Simulation summary

At the MACE-MPA-0 (machine-learned potential) level, PtPd5 (C2/m) shows an incompressibility of 163 GPa.
According to r²SCAN with HSE06 band edges, Zn(Sc) in orthorhombic Sc₂Se₃ (Fddd, orthorhombic) (Wyckoff site 16g, x = 0.12, y = 0.12, z = 0.04) has a (0/−) level relative to the valence band maximum of 0.01 eV and a (0/−) level's depth below the conduction band minimum of 1.44 eV.
At the r2SCAN meta-GGA level, orthorhombic Sr₂LiSi₃ (Fddd, orthorhombic) shows a ⟨V_Bader⟩(Li) of 3.9 Å3, a ⟨V_Bader⟩(Sr) of 20.7 Å3 and a ⟨V_Bader⟩(Si) of 32.9 Å3.
According to r2SCAN meta-GGA, europium-151 Mössbauer spectra of cubic Re₆Eu₄O₁₉ (I23, cubic) has a Eu isomer shift relative to EuF₃ of -6.7 mm/s.
According to r2SCAN meta-GGA, TiTa(PO4)3 (R3c) has a largest linear electro-optic coefficient of 1.20 pm/V, a largest EO figure of merit n³r of 6.98 pm/V and a maximum electro-optic figure of merit n³r/ε (ε along the field) of 0.63 pm/V.
According to r²SCAN+rVV10, tetragonal perovskite SrCsCl₃ has a shear modulus of 10.4 GPa, an elastic modulus (E) of 27.3 GPa, a Poisson's ratio of 0.31, a ρ of 3.14 g/cm³, an inverse volume compressibility of 23.5 GPa and an elastic anisotropy (universal index) of 1.1.
According to r²SCAN+rVV10, monoclinic Ba₅Sb₂P (C2/c, monoclinic) has an elastic constant C11 of 39.4 GPa, an elastic constant C12 of 20.5 GPa, an elastic constant C13 of 16.3 GPa, an elastic constant C22 of 34.7 GPa, an elastic constant C23 of 21.7 GPa and an elastic constant C33 of 56.3 GPa.
According to r2SCAN meta-GGA, cubic Ga₅Lu₃O₁₂ (Ia-3d, cubic) has a rate of change of the band gap with pressure of 34.1 meV/GPa, a calculated band gap volume deformation potential of -6.22 eV, a calculated direct-gap volume deformation potential a_V of -6.22 eV and an inverse volume compressibility of 183 GPa.
At the r²SCAN+rVV10 with HSE06 band edges level, tetragonal BaAu₂O₄(101)/rhombohedral MgAl₂Se₄(0001) shows a ΔE_v (BaAu₂O₄ relative to MgAl₂Se₄) of -0.964 eV and a ΔE_c (BaAu₂O₄ relative to MgAl₂Se₄) of 0.0825 eV.
At the r²SCAN+U level, orthorhombic CoNdO₃ shows a total (electronic + ionic) dielectric constant of 19.
At the r2SCAN meta-GGA level, rhombohedral EuOH (R-3m, rhombohedral) ((0001)-plane biaxial strain: -4.5%) shows a magnetization M of 2.0 μB per atom.
According to r2SCAN meta-GGA, Mn2CoIn (Imm2) has a cobalt electric field gradient (V_zz) of 0.79 ×10²¹ V/m², a quadrupole asymmetry parameter for cobalt of 0.06, an absolute value of eQV_zz/h at the cobalt nucleus of 8.03 MHz, a Co NQR frequency ν_NQR (highest line) of 1.72 MHz, an indium electric field gradient (V_zz) of 3.91 ×10²¹ V/m² and a quadrupole asymmetry parameter for indium of 0.72.